Calculated properties

Crystal	Symmetry	System	Functional	Remark	E_surf [J m-2]
CsMgBi	P4/nmm	(001) surface	r2SCAN+rVV10	-	0.2
rhombohedral intermetallic Co3Cu4	R3m	(11-20) surface plane, 5.0 Å thick film	DFT-r2SCAN	-	2.1
rhombohedral PrPaC2 (praseodymium protactinium carbide)	R-3m	(10-17) surface plane	DFT-r2SCAN	-	1.2
orthorhombic In4AsP3	Pmn21	(110) surface plane	r2SCAN+rVV10	-	0.7
orthorhombic CeU3O8 (cerium uranium oxide)	Cmmm	(110) surface plane	DFT-r2SCAN	-	0.8
monoclinic ReTl7P8O16F16	C2/m	(20-1) surface plane	r2SCAN+rVV10	perhaps lowered by a distortion	0.3
tetragonal intermetallic SrRh2Ga2	I4/mmm	(100) surface plane, 4.3 Å thick film	PET-OMat-S (machine-learned potential)	-	1.2
orthorhombic LaC6N9	Cmcm	(010) surface plane, N-terminated, with 2 C beneath	DFT-r2SCAN	-	0.1
alpha-Y2Si2O7	P-1	(001) surface plane, O-terminated, with O, O and Si beneath	DFT-r2SCAN	-	1.1
monoclinic PbGeS4	P21/c	(011) surface plane	DFT-r2SCAN	perhaps lowered by a distortion	0.1
trigonal intermetallic RhCu2	P-3m1	(0001) surface plane, 6.3 Å thick film	OFR2	doubtful: it includes the strain energy of another functional's geometry	1.8
orthorhombic Ho6CoTe2 (holmium cobalt telluride)	Amm2	(010) surface plane	DFT-r2SCAN	-	0.7
hexagonal Zr5Sb3O	P63/mcm	(0001) surface plane	DFT-r2SCAN	perhaps lowered by a distortion	1.0
tetragonal intermetallic Mn2FeOs	P4/mmm	(101) surface plane	DFT-r2SCAN	-	2.5
hexagonal Hf2Ti3Ge3 (hafnium titanium germanide)	P63/mcm	(0001) surface plane	DFT-r2SCAN	-	1.7
Lu3Pd4	R-3	(3-2-12) surface	r2SCAN+rVV10	-	1.6
half-Heusler CuMgSb	F-43m	(100) surface plane	DFT-r2SCAN	-	0.9
trigonal Pt3AlO2 (platinum aluminum oxide)	P-3m1	(01-13) surface plane	DFT-r2SCAN	-	1.6
tetragonal intermetallic Ru2TaSn	I4/mmm	(112) surface plane	DFT-r2SCAN	-	1.6
Nb6Ni16Ge3As4	R-3m	(0001) surface, no spin	DFT-r2SCAN	-	1.8
monoclinic Sc2Hf3N4 (scandium hafnium nitride)	C2/m	(40-1) surface plane	DFT-r2SCAN	-	1.6
hexagonal Hf4AuZnN2 (hafnium gold zinc nitride)	P-6m2	(11-20) surface plane, 4.8 Å thick film	r2SCAN+SOC	doubtful: it includes the strain energy of another functional's geometry	2.0
tetragonal LiB2H7	P4122	(114) surface plane	DFT-r2SCAN	perhaps lowered by a distortion	0.1
suredaite (SnPbS3)	-	(100) surface plane, Pb-terminated, with S (out of SnS), S, Sn (out of SnS), S, Pb and S beneath	r2SCAN+rVV10	-	0.5
tetragonal GaVO4 (gallium vanadium oxide)	I-4	(100) surface plane	DFT-r2SCAN	-	0.7
monoclinic V3CrC (vanadium chromium carbide)	C2/m	(10-2) surface plane, NM calculation	DFT-r2SCAN	-	3.0
cubic intermetallic Mg8Rh5	Fd-3m	(210) surface plane	DFT-r2SCAN	-	1.3
tetragonal MoBaO4	-	(001) surface plane	DFT-r2SCAN	-	0.4
rhombohedral MgHg3ZnTe5 (magnesium mercury zinc telluride)	R3m	(11-20) surface plane, 6.8 Å thick film	DFT-PBEsol	-	0.2
tetragonal ThSiTe	I4/mmm	(001) surface plane, Te-terminated, with Th beneath	r2SCAN+rVV10	-	0.4
La2Pd4InAl	P-3m1	(10-10) surface, 3.9 Å film	MS1	doubtful: it includes the strain energy of another functional's geometry	1.4
CeAu2In	Fm-3m	(100) surface, ending in half a plane of Au over CeIn	DFT-r2SCAN	-	1.1